r2SCAN meta-GGA predicts that TiZrSi [Pma2] (superlattice, 2/2 stacking) has an average distance d_avg from Zr to the 5 nearest atoms of 2.736 Å.